SiC (Pmm2); PBEsol; unit cell volume 86.37 Å³; number of formula units Z 4; volume per atom 10.80 Å³
InF₃ (C2/m); r2SCAN; cell volume V 245.9 Å³; number of formula units Z 4; volume per atom 15.37 Å³
Li2Ag11Te2 (P-3); r2SCAN; unit cell volume (15 atoms) 306.3 Å³
RhIn (C2/m); PBEsol; cell volume V 133.1 Å³; number of formula units Z 4
Mn2Co2Ni2SnGe (P-4m2); r2SCAN; unit cell volume 103.4 Å³; number of formula units Z 1
BaCu₂SiTe₄ (Cc); r²SCAN+rVV10; cell volume 950.1 Å³; number of atoms in the cell 32
Y₃Al₄ (Immm); r2SCAN; cell volume V 322.8 Å³; number of atoms in the cell 14; volume per atom 23.06 Å³
Zr₂WGe₂ (P4/mbm); PBEsol; cell volume V (10 atoms) 173.7 Å³; volume per atom 17.37 Å³
TaRuAl (P-62m); r²SCAN+rVV10; conventional cell volume 138.7 Å³; number of formula units Z 3
MgAg₂SiSe₄ (I-42m); r2SCAN; cell volume (Z = 2) 402.9 Å³; volume per atom 25.18 Å³
CaLu₂AlO (P4/mmm); HSE12s; unit cell volume 102.0 Å³; number of atoms in the cell 5
M-type hexaferrite BaFe₁₂O₁₉; r²SCANh; unit cell volume 690.6 Å³; number of formula units Z 2
marcasite-type OsAs₂; PET-MAD-S 1.6 (machine-learned potential); unit cell volume (Z = 2) 103.4 Å³
Hf2SSe3 (P21/m); r²SCAN+D3(BJ); unit-cell volume 295.1 Å³; number of atoms in the cell 12
Ta₆FeSb₂ (P-62m); TM; cell volume V 159.3 Å³; number of atoms in the cell 9
Pt₁₇Ge₉ (Cm); r2SCAN; unit-cell volume (52 atoms) 829.4 Å³
Ra2Sc2O5 (Pbam); r2SCAN; volume of the unit cell 296.1 Å³; number of atoms in the cell 18
Mn₂B (I4/mcm); MS1; cell volume 101.5 Å³; number of atoms in the cell 12; volume per atom 8.455 Å³
Sr2YRh4Sb3 (P-4m2); r2SCAN; volume of the conventional unit cell (Z = 1) 224.8 Å³; volume per atom 22.48 Å³
NbWNi₆ (Pmm2); r2SCAN; conventional cell volume 94.32 Å³; number of formula units Z 1
Zr2Au3In2 (R-3m); BEEF-vdW; volume of the unit cell (hexagonal axes, Z = 3) 473.6 Å³
C₁₀H₁₂O₈ (P-1); rVV10; unit cell volume 281.4 Å³; number of atoms in the cell 30
ST12 Ge; r2SCAN; conventional cell volume 250.8 Å³; number of atoms in the cell 12
SrZn2Sb2 (P-3m1); PBEsol; conventional cell volume 131.9 Å³; number of atoms in the cell 5
CuHg₂AlTe₄ (Pmn2₁); r²SCAN+rVV10; cell volume V 489.8 Å³; number of formula units Z 2; volume per atom 30.61 Å³
CuHfO₃ (P2₁); r2SCAN; cell volume 887.2 Å³; number of formula units Z 16
Mo₂CrWMn₂Al₂ (P-4m2); LDA (remark: doubtful); cell volume V (Z = 1) 104.3 Å³
Ni₃PdCu₂Sn₂ (Pn-3m); PBEsol; unit cell volume (Z = 2) 216.0 Å³
IrPtBe₄ (P6₂22); r2SCAN; cell volume 184.3 Å³; number of formula units Z 3
EuClI (Pnma); PBE+U; unit cell volume 377.6 Å³; number of atoms in the cell 12
3R-InCuO₂; PET-OMAD-S (machine-learned potential); unit cell volume (hexagonal axes, Z = 3) 163.8 Å³
RbHgClF₂ (C2/m); r²SCAN+rVV10; volume of the unit cell 433.6 Å³; number of atoms in the cell 20; volume per atom 21.68 Å³